First-principles data

ZrWGe4 (11-22) surface (space group P6_422); r2SCAN meta-GGA; surface energy γ: 1.24 J/m2